Computed values

indium antimonide-I by PET-OMat-S+D3(BJ) (machine-learned potential) => cell volume (8 atoms) 281.5 Å³, volume per atom 35.18 Å³
MnFe2NiB2 in Cmm2 by DFT-PBEsol => cell volume 206.1 Å³, number of atoms in the cell 24
Ca2Br3F in Pn-3m by PET-MAD-S 1.6 (machine-learned potential) => cell volume (12 atoms) 321.2 Å³
AuInO2 in P63/mmc by optB88-vdW => cell volume (8 atoms) 123.3 Å³
CaLaAu2As2 in P-3m1 by DFT (LDA) => cell volume 132.1 Å³, number of formula units Z 1
MgCdSn2O4 in P4mm by DFT (LDA) => cell volume 131.8 Å³, number of atoms in the cell 8
Fe4Ni in R-3m by DFT-PBE => cell volume (hexagonal axes, 15 atoms) 175.9 Å³
C10H16BrN2S4Sb in P-1 by r²SCAN+rVV10 => cell volume 777.9 Å³, number of formula units Z 2
InC in Pma2 by r²SCAN+rVV10 => cell volume 1398 Å³, number of atoms in the cell 80, volume per atom 17.47 Å³
Mn2Fe3Sn3 in Pmmm by DFT-PBEsol => cell volume 117.4 Å³, number of atoms in the cell 8, volume per atom 14.67 Å³
YP2 in P6/mmm by DFT (LDA) => cell volume 53.21 Å³, number of atoms in the cell 3
InGaAl2PAs3 in Amm2 by MACE-MPA-0 (machine-learned potential) => cell volume 387.7 Å³, number of formula units Z 2
LuMn2Ge2 in I4/mmm by DFT-PBEsol => cell volume 156.5 Å³, number of atoms in the cell 10
PH3S in R3m by r²SCAN+D4 => cell volume (hexagonal axes) 223.0 Å³, number of atoms in the cell 15
scandium oxyorthosilicate in Cmc21 by DFT-r2SCAN => cell volume (Z = 4) 366.7 Å³
Fr2CeAgBr6 in Fm-3m by r²SCAN+U => cell volume (40 atoms) 1522 Å³
K3SbSe3 in R3c by DFT-r2SCAN => cell volume (hexagonal axes, Z = 6) 1411 Å³
Cs2Ni3S4 in P63/mmc by r²SCAN+rVV10 => cell volume (18 atoms) 437.0 Å³, volume per atom 24.28 Å³
RbAlHf2S6 in P4/mmm by SevenNet-l3i5+D3(BJ) (machine-learned potential) => cell volume 248.8 Å³, number of atoms in the cell 10
Cd2InPO2 in I4/mmm by MACE-MPA-0 (machine-learned potential) => cell volume (12 atoms) 213.2 Å³
strontium cyanamide in C2/m by DFT-r2SCAN => cell volume (8 atoms) 138.0 Å³
Ru3PtAl4 in Pmmm by DFT-r2SCAN => cell volume 107.4 Å³, number of atoms in the cell 8
HfNbCN in R3m by DFT-PBE => cell volume (hexagonal axes) 139.0 Å³, number of formula units Z 3, volume per atom 11.59 Å³
K2TiBr4I2 in C2/m by DFT-r2SCAN => cell volume (Z = 2) 629.9 Å³